Calculations on the (100) face of Ba₂GaSbS₅ [#62] (terminated by S over Sb) with r2SCAN+rVV10 yield a shift of the outer S atoms toward the vacuum, relative to the slab midplane of -0.26 Å. Calculations on the (001) face of Zr₂CoP [#11] (terminated by Zr over P) with r2SCAN yield a shift of the outer Zr atoms toward the vacuum, relative to the slab midplane of -0.31 Å. With r2SCAN+rVV10, we obtain for the (100) face of SrBr₂ (strontium bromide) [#62] (terminated by Br over Br and Sr) a shift of the outer Br atoms toward the vacuum, relative to the slab midplane of -0.02 Å. With r2SCAN, we obtain for the (001) face of ZrFe₅P₃ [#62] (terminated by P over Fe and Fe) a shift of the outer P atoms toward the vacuum, relative to the slab midplane of 0.15 Å. With r2SCAN, we obtain for the (101) face of YNi₂B₂C (yttrium nickel borocarbide) [#139] (terminated by half a plane of Y over Ni) a shift of the outer Y atoms toward the vacuum, relative to the slab midplane of -0.21 Å. With r2SCAN, we obtain for the (011) surface of BiVO4 [Pbcn] (ending in BiO (out of BiVO2) over O, VO (out of BiVO2) and O) a shift of the outer Bi atoms toward the vacuum, relative to the slab midplane of -0.26 Å and a shift of the outer O atoms toward the vacuum, relative to the slab midplane of 0.10 Å. Calculations on the (100) surface of AuIn4S3 [Pmmn] (ending in AuIn4S3 over AuIn4S3) with r2SCAN+rVV10 yield a shift of the outer Au atoms toward the vacuum, relative to the slab midplane of -0.02 Å, a shift of the outer In atoms toward the vacuum, relative to the slab midplane of -0.08 Å and a shift of the outer S atoms toward the vacuum, relative to the slab midplane of 0.11 Å. Calculations on the (001) face of SrLa₂Ta₂N₆ [#139] (terminated by half a plane of Sr over 2 N) with r2SCAN (remark: The ionisation energy lies outside the usual range, so it may be wrong) yield a shift of the outer Sr atoms toward the vacuum, relative to the slab midplane of -0.30 Å. With r2SCAN+rVV10, we obtain for the (110) face of Ba₄TeSe₂S [#74] (terminated by Ba₄TeSe₂S over Ba₄TeSe₂S) a shift of the outer Te atoms toward the vacuum, relative to the slab midplane of 0.23 Å and a shift of the outer S atoms toward the vacuum, relative to the slab midplane of -0.21 Å. Calculations on the (110) surface of BaSr2Ca [Fm-3m] (ending in BaSr2Ca over BaSr2Ca) with r2SCAN yield a shift of the outer Ba atoms toward the vacuum, relative to the slab midplane of 0.03 Å, a shift of the outer Sr atoms toward the vacuum, relative to the slab midplane of -0.11 Å and a shift of the outer Ca atoms toward the vacuum, relative to the slab midplane of -0.28 Å. With r2SCAN, we obtain for the (110) surface of rock-salt CaS [Fm-3m] (ending in half a plane of CaS over CaS) a shift of the outer Ca atoms toward the vacuum, relative to the slab midplane of -0.23 Å and a shift of the outer S atoms toward the vacuum, relative to the slab midplane of -0.05 Å. Calculations on the (001) surface of Pd2Be [I4/mmm] (ending in Pd over Be) with r2SCAN yield a shift of the outer Pd atoms toward the vacuum, relative to the slab midplane of -0.03 Å. With r2SCAN, we obtain for the (01-12) face of palmierite-type barium orthovanadate (terminated by O over Ba) a shift of the outer O atoms toward the vacuum, relative to the slab midplane of 0.18 Å. With r2SCAN, we obtain for the (110) face of La₂Ni₅B₄ [#12] (terminated by B over Ni) a shift of the outer B atoms toward the vacuum, relative to the slab midplane of -0.40 Å. Calculations on the (110) face of Ba₃AsN [#12] (terminated by BaAs over 2 Ba) with r2SCAN+rVV10 yield a shift of the outer Ba atoms toward the vacuum, relative to the slab midplane of -0.01 Å and a shift of the outer As atoms toward the vacuum, relative to the slab midplane of -0.47 Å. With r2SCAN, we obtain for the (10-10) face of beta-berlinite (aluminum phosphate) (terminated by half a plane of AlP over 2 O) a shift of the outer Al atoms toward the vacuum, relative to the slab midplane of -1.44 Å and a shift of the outer P atoms toward the vacuum, relative to the slab midplane of -0.01 Å.